Calculated properties

K2TeCl4 in #139 / r2SCAN meta-GGA / volume of the unit cell (14 atoms) 437.5 Å³
Mg3MnScN4 in #13 / r2SCAN meta-GGA / volume of the unit cell (Z = 4) 429.1 Å³ / volume per atom 11.92 Å³
Mg5InGa4 in #123 / r2SCAN meta-GGA / volume of the unit cell 195.1 Å³ / number of atoms in the cell 10
InGa2Al3As6 in #156 / DFT (PBEsol) / volume of the unit cell 285.5 Å³ / number of formula units Z 1 / volume per atom 23.79 Å³
Y4AlSb5 in #87 / r2SCAN meta-GGA / volume of the unit cell (Z = 2) 579.8 Å³
WMo2 in #139 / r2SCAN meta-GGA / volume of the unit cell 94.32 Å³ / number of atoms in the cell 6
MgAlO(AsO4) in C2/c / r2SCAN meta-GGA / volume of the unit cell (Z = 4) 358.7 Å³ / volume per atom 11.21 Å³
Ba3BeO3(O2) in #4 / DFT (PBEsol) / volume of the unit cell (Z = 2) 323.3 Å³ / volume per atom 17.96 Å³
Y3Cu2Zn in #123 / r2SCAN meta-GGA / volume of the unit cell (6 atoms) 128.1 Å³
cubic PbTiO3 / DFT (PBE) / volume of the unit cell 62.43 Å³ / number of formula units Z 1
YScSe2 in #160 / r2SCAN meta-GGA / volume of the unit cell (hexagonal axes) 267.5 Å³ / number of atoms in the cell 12
NaAuPbSe2 in #13 / DFT (PBEsol) / volume of the unit cell 267.3 Å³ / number of formula units Z 2 / volume per atom 26.73 Å³
Y2NiSiO6 in Pnma / r²SCAN+U / volume of the unit cell 504.4 Å³ / number of atoms in the cell 40
cubic V3Si / AM05 / volume of the unit cell (Z = 2) 100.4 Å³
ScLuAl2O6 in #14 / r2SCAN meta-GGA / volume of the unit cell 222.3 Å³ / number of formula units Z 2
HgAlGaSe2 in #12 / DFT (PBEsol) / volume of the unit cell (20 atoms) 530.4 Å³
RhCuAl2 in #186 / HSE06 hybrid DFT / volume of the unit cell (Z = 2) 114.9 Å³
MgAg2GeS4 in #111 / DFT (PBEsol) / volume of the unit cell (8 atoms) 174.3 Å³
Ag2PbSeTe2 in #36 / DFT (PBEsol) / volume of the unit cell 757.8 Å³ / number of formula units Z 4 / volume per atom 31.58 Å³
Co2ZnC in #225 / DFT (PBE) / volume of the unit cell 157.5 Å³ / number of atoms in the cell 16 / volume per atom 9.842 Å³
Ca2NCl in #166 / PET-MAD-S 1.6 (machine-learned potential) / volume of the unit cell (hexagonal axes) 228.0 Å³ / number of atoms in the cell 12
Ba20Ru11IrO48 in #6 / r2SCAN meta-GGA / volume of the unit cell (80 atoms) 1270 Å³
NbVO4 in #15 / r²SCAN+U / volume of the unit cell 244.1 Å³ / number of atoms in the cell 24
SiTeS in #24 / r²SCAN+rVV10 / volume of the unit cell (Z = 4) 333.0 Å³ / volume per atom 27.75 Å³
Nb20Co3Pt6Al in #10 / r2SCAN meta-GGA / volume of the unit cell 496.8 Å³ / number of atoms in the cell 30 / volume per atom 16.56 Å³
Rh3In in #194 / SevenNet-0 (machine-learned potential) / volume of the unit cell (Z = 2) 125.7 Å³
LiPdGe2 in #55 / r2SCAN meta-GGA / volume of the unit cell (48 atoms) 766.6 Å³
AlTiCN in R3m / DFT (PBE) / volume of the unit cell (hexagonal axes) 114.7 Å³ / number of atoms in the cell 12
Bi2GeO5 in #36 / DFT (PBEsol) / volume of the unit cell (Z = 4) 461.8 Å³ / volume per atom 14.43 Å³
MgPdGa in P21/c / HSE06 hybrid DFT / volume of the unit cell (12 atoms) 208.4 Å³
Nb5SiB2 in I4/mcm / r2SCAN meta-GGA / volume of the unit cell 454.4 Å³ / number of formula units Z 4
Mg5VRh6 in #65 / r2SCAN meta-GGA / volume of the unit cell (24 atoms) 347.0 Å³